[r2SCAN] rhombohedral Zr3In2C2Bi2 (R-3m): unit cell volume (hexagonal axes, Z = 3) = 589.7 Å³
[EAM (force field)] hexagonal NiCu9 (P-6m2): volume of the conventional unit cell = 118.3 Å³, number of formula units Z = 1
[PET-OMAD-S+D3(BJ) (machine-learned potential)] ZnTe: unit cell volume = 215.8 Å³, number of atoms in the cell = 8
[HSE06] tetragonal CaTi2Ir3 (P4/mmm): volume of the unit cell = 98.74 Å³, number of formula units Z = 1
[r2SCAN] monoclinic Sc2Pd2Pt2Zn3 (Cm): cell volume V (Z = 2) = 280.5 Å³
[r2SCAN+D3(BJ)-ATM] orthorhombic InGa2As3 (Imm2): cell volume V = 291.1 Å³, number of formula units Z = 2, volume per atom = 24.26 Å³
[PBE] CaRuO2S (P4/mmm): cell volume = 75.49 Å³, number of atoms in the cell = 5
[r2SCAN+rVV10] monoclinic BiGaS3 (P2_1/c): cell volume V = 502.4 Å³, number of atoms in the cell = 20
[r2SCAN] BaSrCa3Te5 (Cm): cell volume = 715.1 Å³, number of formula units Z = 2
[r2SCAN] SnO2 (Pbca): unit cell volume = 303.1 Å³, number of formula units Z = 8
[PET-OMat-S (machine-learned potential)] orthorhombic BaSrTiVO6 (Pmmm): unit-cell volume (Z = 1) = 125.4 Å³
[r2SCAN+rVV10] zincblende HgTe: unit cell volume (Z = 4) = 277.9 Å³